Formula; Symmetry; Theory; Band gap's slope at 300 K [meV/K]; Band gap's zero point shift [meV]; Band gap's shift at 300 K [meV]; Band gap's change from 0 to 300 K [meV]; Mean electronic permittivity
RhPSe; P2_13; DFT-r2SCAN; -0.39; -86; -157; -71; 17.40